According to r2SCAN, fcc La (Fm3̄m, cubic) has a conventional cell volume of 147.3 Å³ and a number of atoms in the cell of 4. At the r2SCAN+U level, MgNi₂O₄ (I4₁/amd, tetragonal) shows a unit cell volume (28 atoms) of 278.9 Å³. According to r2SCAN+SOC, Nb₃W₄Mo (P4/mmm, tetragonal) has a unit cell volume of 132.4 Å³ and a number of atoms in the cell of 8. At the PBE+U level, Na₂MnFeO₃ (P2₁2₁2₁, orthorhombic) shows a volume of the unit cell of 390.9 Å³, a number of atoms in the cell of 28 and a volume per atom of 13.96 Å³. At the PBEsol level, LiHg₂TlSe₂S₂ (C2, monoclinic) shows a unit cell volume (16 atoms) of 415.4 Å³. At the PET-OMAD-S+D3(BJ) (machine-learned potential) level, AsPTe₃ (C2/m, monoclinic) shows a volume of the conventional unit cell (20 atoms) of 490.0 Å³. According to r2SCAN, Nb2HgZn2Al2Si2 (P21/m) has a volume of the unit cell of 1179 Å³, a number of atoms in the cell of 72 and a volume per atom of 16.37 Å³. According to r2SCAN+rVV10, C18H18ClNO (P-1) has a unit-cell volume of 724.6 Å³, a number of atoms in the cell of 78 and a volume per atom of 9.290 Å³. At the PBEsol level, Ga₅P₃Sb₂ (R3m, rhombohedral) shows a unit cell volume (hexagonal axes, 30 atoms) of 699.8 Å³. At the r2SCAN+D3(BJ) level, Mg₂HgSn (Fm3̄m, cubic) shows a conventional cell volume (Z = 4) of 350.6 Å³. At the PBE level, Ni3Ag3Sn2 (Pmm2) shows a conventional cell volume (Z = 1) of 129.6 Å³. According to r2SCAN, Ba₂FeTaO₆ (P4/mmm, tetragonal) has a cell volume (10 atoms) of 134.4 Å³. At the r2SCAN+rVV10 level, CmPS₃ (P2₁/c, monoclinic) shows a volume of the unit cell (20 atoms) of 447.8 Å³. According to r2SCAN+rVV10, Cs₂KYBr₆ (P4₂/m, tetragonal) has a unit-cell volume (20 atoms) of 715.0 Å³. According to r2SCAN, Zr₃AlC₂N₂ (P3m1, trigonal) has a cell volume V (Z = 1) of 111.4 Å³. According to PET-MAD-S 1.6 (machine-learned potential), Ga₂TeS (Fmmm, orthorhombic) has a volume of the conventional unit cell of 820.5 Å³ and a number of formula units Z of 8. According to r2SCAN, K2CuNbS4 (Fddd) has a volume of the conventional unit cell of 1694 Å³ and a number of atoms in the cell of 64. At the r2SCAN level, Ni3S4 (C2/m) shows a unit cell volume (14 atoms) of 206.4 Å³. At the r2SCAN level, Zr2N2Te (P-3m1) shows a cell volume V of 83.90 Å³, a number of formula units Z of 1 and a volume per atom of 16.78 Å³. At the r2SCAN level, Sc₃AsS₂ (P3̄m1, trigonal) shows a unit cell volume (6 atoms) of 111.7 Å³. According to PBEsol, Nb4WCr (P4/mmm) has a unit-cell volume of 96.84 Å³ and a number of atoms in the cell of 6. According to PET-OMat-S (machine-learned potential), PdSi (Pm3̄m, cubic) has a unit cell volume of 28.55 Å³, a number of formula units Z of 1 and a volume per atom of 14.28 Å³. According to r2SCAN, Y₈C₃OS₄ (R3̄m, rhombohedral) has a cell volume (hexagonal axes) of 889.4 Å³ and a number of formula units Z of 3. At the PBEsol level, K3NaIn4Te8 (P422) shows a cell volume of 519.7 Å³ and a number of formula units Z of 1.